[r²SCAN] orthorhombic Ga10NiPr3 [Pmmm, No. 47] (remark: metallic, and in good metals electrons carry most of the heat): electronic thermal conductivity by Wiedemann Franz at 300 K = 20 W/(m K), bulk over shear modulus = 1.45, longitudinal sound speed = 4.79 km/s, transverse sound speed = 2.87 km/s, mean sound speed = 3.18 km/s, Debye temperature = 349 K, minimum lattice thermal conductivity = 0.80 W/(m K)
[r2SCAN + SOC] rhombohedral Ni9Mg2Ce [R-3m, No. 166]: orbital moments (spins along c, Ce) = -0.143 μB, orbital moments (spins along a, Ce) = -0.135 μB
[r²SCAN] monoclinic In5Fe2Hf4 [P2/m, No. 10]: electrons per atom (filled shells, In 5p) = 2.2, band centre from the Fermi level (filled shells, In 5p) = -3.05 eV
[HSE] rhombohedral GaZnAsS [R3m, No. 160]: volume = 21.6 Å³ per atom
[MS1] trigonal AlIn5P2As4 [P3m1, No. 156], neutral vacancy on the As sublattice (site 4 of 4), 48-atom cell, from the pure elements (remark: doubtful: it includes the strain energy of another functional's geometry): formation energy = 2.65 eV
[r²SCAN] hexagonal Ni3SrGe2 [P6_3/mmc, No. 194], (10-10) slab, 10.4 Å film: mean distance to the nearest neighbour = 2.465 Å, distance between the film's outermost nuclei = 9.223 Å, shortest distance between two atoms = 2.228 Å
[r²SCAN] orthorhombic Ni2MnP [Pnma, No. 62]: formation energy = -0.55 eV per atom
[WC] tetragonal MnHgSeTe [P-4m2, No. 115] (remark: not the ground state; doubtful: it includes the strain energy of another functional's geometry): formation energy = -0.09 eV per atom
[r²SCAN] tetragonal Ti3Ho2Si4 [P4_12_12, No. 92] (remark: metallic, and in good metals electrons carry most of the heat): bulk over shear modulus = 1.40, longitudinal sound speed = 6.20 km/s, transverse sound speed = 3.75 km/s, mean sound speed = 4.15 km/s, Debye temperature = 474 K, minimum lattice thermal conductivity = 1.1 W/(m K)
[r²SCAN] UTaB4 [P6/mmm]: permittivity at 633 nm (ε2) = 27
[r²SCAN] orthorhombic AlZn6Ti [Cmmm, No. 65]: plasma frequency = 4.27 eV, rms Fermi velocity = 6.05 ×10⁵ m/s, resistivity times mean free path = 17.9 ×10⁻¹⁶ Ω m², lowest plasma frequency = 4.07 eV, highest plasma frequency = 4.52 eV, resistivity times mean free path along best axis = 17.5 ×10⁻¹⁶ Ω m²
[r2SCAN+rVV10 shifted to the HSE06 gap] triclinic C3H10BaNO9P3 [P-1, No. 2]: refractive index at long wavelengths = 1.63, electronic permittivity = 2.65, refractive index at 589 nm = 1.64, birefringence at long wavelengths = 0.036, birefringence at 589 nm = 0.037, Abbe number = 74
[r2SCAN+rVV10 and r2SCAN] trigonal Mg2BaP2 [P-3m1, No. 164]: electron Frohlich coupling = 0.967, electron polaron binding = 35 meV, electron polaron mass = 0.51 m_e, hole Frohlich coupling = 1.11, hole polaron binding = 40 meV, hole polaron mass = 0.81 m_e
[r2SCAN+rVV10] trigonal HgAg2Rb3Cl9 [P-3m1, No. 164]: formation energy = -1.38 eV per atom
[SevenNet-0 (machine-learned potential)] tetragonal Ga5ZnSc [P4/mmm, No. 123]: elastic constant C44 = 4.58 GPa, Poisson's ratio (Hill average) = 0.460, longitudinal speed of sound in a polycrystal = 3.294 km/s, transverse speed of sound in a polycrystal = 0.897 km/s, elastic Debye temperature = 115.8 K
[r²SCAN] monoclinic strontium yttrium ruthenate (Sr2YRuO6) [P2_1/c, No. 14], neutral vacancy on the Y sublattice, Y-rich: unrelaxed formation energy = 13.20 eV, change of net moment = 0.8 μB
[r²SCAN] rhombohedral Co7Lu2 [R-3m, No. 166]: nearest neighbours (Co–Co) = 2.39 Å, nearest neighbours (Lu–Co) = 2.84 Å
[HSE06 + SOC] MgZn2BeO4 [I-42m], holes: Seebeck coefficient at 900 K (doping 1e+18 per cm³) = 829 μV/K, Seebeck coefficient at 900 K (doping 1e+19 per cm³) = 631 μV/K, Seebeck coefficient at 900 K (doping 1e+20 per cm³) = 434 μV/K, Seebeck coefficient at 900 K (doping 1e+21 per cm³) = 246 μV/K
[HSE] rhombohedral MgCuF6 [R-3, No. 148]: calculated band gap = 1.89 eV
[r²SCAN] tetragonal Al2Nb3C2 [I4/mmm, No. 139], (110) slab: surface energy = 1.53 J/m²
[HSE] palmierite-type Nb2Ba3O8, Nb 3d5/2 core level: binding energy from the valence band top = 201.66 eV
[r2SCAN+rVV10] trigonal Al3LaBr12 [P3_121, No. 152]: elastic constant (C11) = 14.6 GPa, elastic constant (C12) = 5.9 GPa, elastic constant (C13) = 6.4 GPa, elastic constant (C33) = 20.3 GPa, elastic constant (C44) = 4.8 GPa, elastic constant (C14) = 1.0 GPa
[r²SCAN] PdAu6Al2 [C2/m]: colour CIELAB (L*) = 82, colour CIELAB (a*) = 5, colour CIELAB (b*) = 8, colour CIELAB (C*) = 10
[r²SCAN] cubic Zn3Sb4O6F6 [I-43m, No. 217], (100) slab, terminated by a half-occupied layer of O2F2 over 2 Sb: filled surface states above valence top = 0.21 eV, tensile surface stress averaged over directions = 1.1 N/m